InAl4P2As3 (space group I-4m2) by LDA → lowest ω_opt(Γ) (< 0 if imaginary) 54.43 cm⁻¹
Rh(111) bonded to BaO-ended BaSnO3(001) (cubic perovskite type) by r2SCAN+rVV10 → equilibrium interfacial distance d_0 2.62 Å
FePd5S (iron palladium sulfide) (space group P4/mmm) by r2SCAN → bulk elastic modulus 163 GPa
In2AlPAs2 (space group P3m1) by MS1 → harmonic mean of the directional hole effective masses 0.151 m₀
CaAgCoCl5 (calcium silver cobalt chloride) (space group C2/c) by r2SCAN+U+rVV10 → Ag 4d PDOS per atom integrated over occupied states 9.9, centre of gravity of the occupied Ag 4d states with respect to the top of the valence band -1.31 eV, Co 3d PDOS per atom integrated over occupied states 7.2, centre of gravity of the occupied Co 3d states with respect to the top of the valence band -3.14 eV, Cl 3p PDOS per atom integrated over occupied states 5.7, centre of gravity of the occupied Cl 3p states with respect to the top of the valence band -2.22 eV
Ca4Ni3O10 (calcium nickel oxide) (space group P2_1/c), (010)-oriented surface by r2SCAN → molecular adsorption energy of CH4 with the functional used -0.18 eV
CdIn2SiO6 (space group R-3) by r2SCAN → second-order elastic constant C13 75.20 GPa, second-order elastic constant C33 270.4 GPa, second-order elastic constant C44 59.00 GPa, polycrystalline Poisson's ratio ν (Hill average) 0.301, isotropic aggregate V_P 6.312 km/s, aggregate shear-wave velocity V_S 3.369 km/s
NiSbSe (space group Pmn2_1) by r2SCAN → E_f -0.32 eV atom⁻¹
Pa2Br8Cl (space group C2/m) by HSE06 → computed energy band gap 0.26 eV
WPtAg (space group P4/nmm), -2.4% biaxial strain in the (001) plane by HSEsol → density of states N(E) averaged over approximately E_F ± 0.2 eV 0.385 states/eV per atom, E_strained − E_unstrained 21.31 meV atom⁻¹, average in-plane normal stress (+ tensile, − compressive) -9.079 GPa
BaBiCuTe3 (space group P21/m) by r2SCAN+rVV10 → nearest-neighbour bond length d(Cu–Te) 2.60 Å, nearest-neighbour bond length d(Bi–Te) 3.10 Å, nearest-neighbour bond length d(Ba–Te) 3.44 Å
Hg6Cr2O9 (mercury chromium oxide) (space group P2_12_12_1) by r2SCAN+U → average atomic basin volume of mercury from Bader analysis 25.0 Å^3, average atomic basin volume of chromium from Bader analysis 7.3 Å^3, average atomic basin volume of oxygen from Bader analysis 15.5 Å^3
Tm3B5O12 (space group Pmna), Cl atom occupying an O lattice site (Cl_O), Wyckoff position 4h (0, 0.24, 0.93), at the chemical potential limit most favourable to the defect by r2SCAN with HSE06 band edges → formation energy (charge +1, Fermi level at VBM) -1.18 eV, formation energy (charge -1, Fermi level at VBM) 10.62 eV
Pm-3m TiTc(111) on F-43m ZnS(111)A, fit 2 by r2SCAN+rVV10 → shortest interfacial contact distance 2.35 Å, interface dipole barrier 0.759 eV
Sr2ZrTiO6 (space group C2/m) by r2SCAN (remark: doubtful) → harmonic mean of the directional hole effective masses 1.952 m₀
ZnTe (zinc telluride) (space group P6_3mc), N atom occupying a Te lattice site (N_Te), Wyckoff position 2b at (1/3, 2/3, 0.47) by HSE06 → (0/−1) level relative to the valence band maximum 0.08 eV, (0/−1) level's depth below the conduction band minimum 2.24 eV